Calculated properties

RaAuO2 [C2/m] by r²SCAN => me* (DOS) 1.7 m_0, effective conduction band density of states (300 K) 5.6e+19 per cm³, spacing of the two lowest CBs 1.37 eV, hole eff. mass 1.1 m_0, hole DOS effective mass 1.2 m_0, VB effective density of states at room temperature 3.2e+19 per cm³
Mn9Nb2Zr [R-3m, No. 166] by r²SCAN => Zr 4d projected DOS at the Fermi level (states/eV per Zr atom) 0.69, Nb 4d projected DOS at the Fermi level (states/eV per Nb atom) 0.81, Mn 3d projected DOS at the Fermi level (states/eV per Mn atom) 0.44
Re2Lu5C7 [Cmmm, No. 65] by r²SCAN => absorption cross section per unit volume of a small sphere in water from 400 to 700 nm 13 μm²/μm³, absorption cross section per unit volume of a small sphere in water from 700 to 1350 nm 6.1 μm²/μm³
NbLi7O6 [R3, No. 146], F-for-O substitution (FO), Wyckoff 9b, (x, y, z) = (0.05, 0.68, 0.1) by HSE06 (remark: The perfect crystal gains by a distortion that a defect or a carrier set off in another calculation, so it is probably unstable at 0 K, and these numbers are for the undistorted form) => (0/+) charge transition level above the VBM 4.21 eV, (0/+) charge transition level below the CBM 1.15 eV
C10H20CaN2O8S2 [P-1, No. 2], (100) slab, outermost layer O, subsurface H (out of OH), half a layer of H, S, C, H, O (out of OH), 2 H, O, C and H by r²SCAN+rVV10 => occupied surface-state energy relative to the VBM 0.89 eV, directionally averaged tensile surface stress 0.2 N/m
Ni5V [F-43m, No. 216], lattice parameters set to ZrNi5 values by r²SCAN (remark: without LO-TO splitting) => highest optical phonon frequency at Γ 403 cm^-1
ScPt2B [P6222] by r²SCAN => ε1 at 633 nm 6.2, ε″(633 nm) 23
FeTiSbO6 [P42nm] by r²SCAN+U => largest atom-resolved magnetic moment 4.04 μ_B, magnetization 0.00 T, ferromagnetic stabilization energy relative to the lowest competing magnetic order -10 meV per magnetic atom
AlB2PAs2 [Imm2, No. 44] by PET-OMat-S+D3(BJ) (machine-learned potential) => lowest zone-center optical phonon frequency (negative if imaginary) 161.8 cm^-1
LiICl6 [C2/m] by r²SCAN+rVV10 => E above hull 46 meV/atom, E_coh 2.08 eV per atom, volumetric mass density 2.84 g cm⁻³, formation enthalpy with spin-orbit coupling -0.707 eV per atom
magnesium orthotellurate [P21/c, No. 14] by r²SCAN => shortest Te–O bond length 1.91 Å, shortest Mg–O bond length 1.98 Å
Au2Cs3 [Pnma, No. 62] by r²SCAN => volumetric mass density 5.42 g cm⁻³, ΔE vs. competing phases 28 meV/atom, E_coh 2.05 eV per atom, Fermi-level density of states 0.83 per eV per atom
CoCu4Al5 [C2/m] by PBEsol (remark: without LO-TO splitting) => highest optical phonon frequency at Γ 384 cm^-1
platinum tetrafluoride [P212121, No. 19] by r²SCAN shifted to the HSE06 gap => optical absorption edge at 1 μm⁻¹ (direct transitions only) 3.19 eV, calculated E_onset − Eg 0.03 eV, optical absorption edge at 10 μm⁻¹ (direct transitions only) 3.80 eV, 589 nm absorption coefficient due to k-conserving transitions 0.00 per μm, photovoltaic efficiency limit of a 0.5 μm film from direct optical transitions 2.8 %
MoW2Ta2 [I4mm, No. 107], uniaxially strained by +2% along [100] by r²SCAN+SOC => near-Fermi-level density of states (DOS, window half-width ≈ 0.2 eV) 0.489 states/eV per atom
KMoO3(OH) [P212121] by r²SCAN => self-trapping energy EST for electrons 1.79 eV, energy of the self-trapped electron level below the conduction band edge 3.49 eV, depth of the small electron polaron state localised on molybdenum 3.49 eV